Simulation summary

DFT (r2SCAN) gives Ba substituting for Sr (18-fold site) in Sr3Ag9In2 in C2/m (1 in 6) a substitution energy of -0.14 eV.
r2SCAN+rVV10 gives N substituting for C (6-fold site) in orthorhombic Cr<sub>3</sub>C<sub>2</sub> in Cmcm (1/12 substitution) a substitution energy of -1.04 eV.
MACE-MPA-0 (machine-learned potential) gives S substituting for O (next to 3 Lu) in Y2LuScO6 in P-6m2 (1 in 18) a substitution energy of 4.50 eV.
hybrid DFT (HSE06) gives As substituting for Fe in MnFe2Si in Fm-3m (1 in 16) (remark: doubtful: it includes the strain energy of another functional's geometry) a substitution energy of -1.67 eV.
SevenNet-0 (machine-learned potential) gives Sc substituting for Nb in MgNbPd6 in P4/mmm (1 in 4) a substitution energy of -1.58 eV.
r2SCAN+SOC gives In substituting for Ge (site 2 of 2) in Ge2Si3C3 in Pm (1 in 8) (remark: doubtful: it includes the strain energy of another functional's geometry) a substitution energy of -0.28 eV.
SevenNet-0 (machine-learned potential) gives Nb substituting for Sc in L12 ScIr<sub>3</sub> in Pm-3m (1/8 substitution) a substitution energy of -0.20 eV.
DFT (r2SCAN) gives Ga substituting for In in 3R-CuInO<sub>2</sub> (1/7 substitution) a substitution energy of -0.44 eV.
optB86b-vdW predicts that Pb substituting for Al in orthorhombic Ga<sub>3</sub>AlP<sub>3</sub>As in Pmm2 (1/4 substitution) (remark: doubtful: it includes the strain energy of another functional's geometry) has a substitution energy of 2.60 eV.
SevenNet-0 (machine-learned potential) gives O substituting for S (site 2 of 4) in Hf4S4SeTe3 in P3m1 (1 in 12) (remark: doubtful: it includes the strain energy of another functional's geometry) a substitution energy of -2.40 eV.
r2SCAN+rVV10 gives P substituting for S in SnS2 in C2/m (1 in 24) (remark: doubtful: it includes the strain energy of another functional's geometry) a substitution energy of 1.92 eV.
DFT (r2SCAN) gives Mg substituting for Ga (site 2 of 3) in monoclinic In<sub>2</sub>Ga<sub>3</sub>P<sub>3</sub>As<sub>2</sub> in Cm (1/9 substitution) (remark: doubtful) a substitution energy of 0.13 eV.
DFT (LDA) gives Co substituting for Si in orthorhombic ordered Si<sub>0.5</sub>Ge<sub>0.25</sub>Sn<sub>0.25</sub> in Fmm2 (1/16 substitution) (remark: doubtful) a substitution energy of 1.21 eV.
DFT (r2SCAN) gives Tl substituting for Al in La5Ag4Al in P4/mmm (1 in 4) a substitution energy of -0.20 eV.
DFT (PBEsol) predicts that In substituting for Bi in NiBiTe in P3m1 (1 in 9) has a substitution energy of 0.19 eV.
r2SCAN+D3(BJ)-ATM predicts that W substituting for Al in rhombohedral LaAlO<sub>3</sub> (1/8 substitution) has a substitution energy of 6.11 eV.
hybrid DFT (HSE06) predicts that Sb substituting for S in tetragonal AgCuHgSiS<sub>4</sub> in I-4 (1/16 substitution) (remark: doubtful: it includes the strain energy of another functional's geometry) has a substitution energy of 2.05 eV.
r2SCAN+D3(BJ)-ATM gives Ca substituting for Ag in delafossite AgInO<sub>2</sub> (1/7 substitution) a substitution energy of -3.23 eV.
DFT (r2SCAN) predicts that Ge substituting for Si in YMo2Si2C in P4/mmm (1 in 16) has a substitution energy of 0.28 eV.
DFT (PBEsol) gives Zn substituting for Ge (site 2 of 2) in orthorhombic Sr<sub>2</sub>AuGe<sub>3</sub> in Fmmm (1/12 substitution) a substitution energy of 0.45 eV.
r2SCAN+rVV10 predicts that Zr substituting for Al in monoclinic AlNbO<sub>4</sub> (1/6 substitution) (remark: doubtful: it includes the strain energy of another functional's geometry) has a substitution energy of 0.49 eV.
DFT (PBEsol) predicts that In substituting for Sn in Ba3LaSn2O9 in P-3m1 (1 in 4) has a substitution energy of 2.50 eV.
hybrid DFT (HSE06) predicts that Sc substituting for Pt in L12 TiPt<sub>3</sub> (1/24 substitution) (remark: doubtful: it includes the strain energy of another functional's geometry) has a substitution energy of 0.27 eV.
DFT (r2SCAN) predicts that Ru substituting for Mg in anti-bixbyite Mg<sub>3</sub>N<sub>2</sub> (1/24 substitution) has a substitution energy of 4.62 eV.
DFT (r2SCAN) predicts that Au substituting for Pt in Ti6PtSn in Pm-3 (1 in 4) has a substitution energy of 1.05 eV.
DFT (PBEsol) predicts that Al substituting for Sn in hexagonal La<sub>2</sub>Pt<sub>3</sub>Sn in P6<sub>3</sub>/mmc (1/6 substitution) has a substitution energy of -0.06 eV.
DFT (PBEsol) gives Cd substituting for Ga (next to 8 Ir and 4 V) in monoclinic VIr<sub>4</sub>Ga<sub>3</sub> in C2/m (1/12 substitution) (remark: doubtful: it relaxed to a cell whose proportions differ from the given one's by over 8%) a substitution energy of 1.64 eV.
hybrid DFT (HSE06) predicts that W substituting for Ti (8-fold site) in hexagonal Ti<sub>5</sub>Si<sub>3</sub> in P6<sub>3</sub>/mcm (1/20 substitution) (remark: doubtful: it includes the strain energy of another functional's geometry) has a substitution energy of 0.60 eV.
DFT (r2SCAN) gives V substituting for Ta (12-fold site) in Ta3B2 in P4/mbm (1 in 18) a substitution energy of -0.23 eV.
r2SCAN+rVV10 predicts that Co substituting for Ni (6-fold site) in monoclinic La<sub>3</sub>Ni<sub>7</sub>Cu<sub>2</sub> in C2/m (1/21 substitution) (remark: doubtful: it includes the strain energy of another functional's geometry) has a substitution energy of 0.71 eV.
PET-OMAD-S (machine-learned potential) gives Pd substituting for Ag in trigonal Sr<sub>6</sub>AgCu in P-31c (1/4 substitution) a substitution energy of -0.98 eV.
hybrid DFT (HSE06) gives Mo substituting for Hf (3-fold site) in orthorhombic Hf<sub>5</sub>Co<sub>2</sub>Sb in Fmmm (1/20 substitution) (remark: doubtful: it includes the strain energy of another functional's geometry) a substitution energy of 1.23 eV.